Simulation summary

* MnPd6Pt intermetallic [Fm-3m]: DFT-r2SCAN Mn–Pd nearest-neighbor distance 2.76 Å, Pd–Pt nearest-neighbor distance 2.76 Å